Simulation summary

Task: estimate the r²SCAN result for crystalline TaZrN2 in contact with amorphous HfO2, with 7 interfacial O atoms per nm² (remark: a learned potential made the glass).
Answer: electrode work function (WF) after interface cleavage 5.310 eV